First-principles data

Compound, Symmetry, Method, Volume of the unit cell [Å³], Number of formula units Z
Pt₃Ir₃GeSi₂, P6̄2m, PET-OMAD-S (machine-learned potential), 129.0, 1